First-principles data

With r²SCAN+U, we obtain for Cs2CeBr5 (space group Pnma) a local magnetic moment on Ce of 1.00 Bohr magnetons.
With r²SCAN+rVV10, we obtain for Ba4As3 (space group I-43d) a local magnetic moment on As of 0.08 Bohr magnetons.
With r²SCAN+U, we obtain for Mo2O2(PO4)(P2O7) (space group C2/c) a local magnetic moment on Mo of 0.27 Bohr magnetons.
With r²SCAN+U, we obtain for CrTiF6 (space group C2/m) a local magnetic moment on Cr of 2.44 Bohr magnetons and a local magnetic moment on Ti of 0.71 Bohr magnetons.
Calculations on Na3Cr2TiTe6 (space group C2/m) with r²SCAN+rVV10 yield a local magnetic moment on Cr of 3.22 Bohr magnetons and a local magnetic moment on Ti of 0.93 Bohr magnetons.
Calculations on NaAc2MnO6 (space group P21/c) with r²SCAN+U yield a local magnetic moment on Mn of 2.54 Bohr magnetons.
With r²SCAN+U, we obtain for CoSi(BO3)2 (space group R-3) a local magnetic moment on Co of 2.66 Bohr magnetons.
With r2SCAN, we obtain for ZrTi4Se8 (space group R-3m) a local magnetic moment on Zr of 0.04 Bohr magnetons.
Calculations on Sr2MnFeO6 (space group Fm-3m) with r²SCAN+U yield a local magnetic moment on Mn of 2.84 Bohr magnetons, a local magnetic moment on Fe of 3.59 Bohr magnetons and a local magnetic moment on O of 0.05 Bohr magnetons.
Calculations on Ac6CmO12 (space group R-3) with r2SCAN yield a Cm magnetic moment of 4.73 Bohr magnetons.
With r2SCAN, we obtain for EuH2 (space group P63/mmc) a local magnetic moment on Eu of 6.58 Bohr magnetons.
Calculations on K6ReP4 (space group P63mc) with r²SCAN+rVV10 yield a local magnetic moment on Re of 0.26 Bohr magnetons.
With r2SCAN, we obtain for Nb4FeGe3 (space group I4/mcm) a local magnetic moment on Fe of 2.85 Bohr magnetons.
With r²SCAN+U, we obtain for RbMnNpO6 (space group P312) a local magnetic moment on Mn of 2.57 Bohr magnetons and a local magnetic moment on Np of 0.11 Bohr magnetons.
Calculations on YScAl (space group P-62m) with r2SCAN yield a local magnetic moment on Y of 0.30 Bohr magnetons and a local magnetic moment on Sc of 0.41 Bohr magnetons.
Calculations on Co7Zn (space group Fm-3m) with r2SCAN yield a local magnetic moment on Zn of -0.05 Bohr magnetons.
With r2SCAN, we obtain for BaGdO3 (space group Imma) a local magnetic moment on Gd of 6.64 Bohr magnetons.
Calculations on Fe3Ni3Pt2 (space group Pmmm) with r2SCAN yield a local magnetic moment on Pt of 0.37 Bohr magnetons.
Calculations on C26H32Cl2N4NiO2 (space group P-1) with r²SCAN+rVV10 yield a local magnetic moment on Ni of 1.61 Bohr magnetons and a local magnetic moment on Cl of 0.05 Bohr magnetons.
Calculations on SrCoPuO6 (space group P-31c) with r²SCAN+U yield a local magnetic moment on Pu of 1.20 Bohr magnetons and a local magnetic moment on O of -0.07 Bohr magnetons.
Calculations on Na3PuSb2Te6 (space group C2/m) with r²SCAN+rVV10 yield a local magnetic moment on Pu of 4.97 Bohr magnetons.
With r2SCAN, we obtain for ZrNiRuGa (space group F-43m) a local magnetic moment on Ni of 0.43 Bohr magnetons and a local magnetic moment on Ru of 0.23 Bohr magnetons.
Calculations on C10H12CuN6S2 (space group P21/c) with r²SCAN+rVV10 yield a local magnetic moment on Cu of 0.68 Bohr magnetons.
Calculations on Fe12Ge3As2 (space group R32) with r2SCAN yield a local magnetic moment on Ge of -0.07 Bohr magnetons.
With r²SCAN+U+rVV10, we obtain for InVI4 (space group C2/m) a local magnetic moment on In of -0.19 Bohr magnetons and a local magnetic moment on V of 2.64 Bohr magnetons.
With r²SCAN+U, we obtain for Tl2YNpCl8 (space group P2/m) a local magnetic moment on Np of 3.68 Bohr magnetons.
With r2SCAN, we obtain for KNa4Pd3F12 (space group Im-3) a local magnetic moment on Pd of 0.20 Bohr magnetons.
Calculations on PdPt2Ag (space group R-3m) with r2SCAN yield a local magnetic moment on Pd of 0.41 Bohr magnetons and a local magnetic moment on Pt of 0.13 Bohr magnetons.
Calculations on Tl3Ce2PaS6 (space group C2/m) with r²SCAN+rVV10 yield a local magnetic moment on Ce of 1.11 Bohr magnetons and a local magnetic moment on Pa of 1.12 Bohr magnetons.
Calculations on K2Co3AcF12 (space group R-3) with r²SCAN+U yield a local magnetic moment on Co of 2.83 Bohr magnetons.
With r2SCAN, we obtain for Y5Ir2Bi (space group I4/mcm) a local magnetic moment on Ir of 0.04 Bohr magnetons.
Calculations on MgNi5 (space group Cmmm) with r2SCAN yield a local magnetic moment on Mg of -0.04 Bohr magnetons.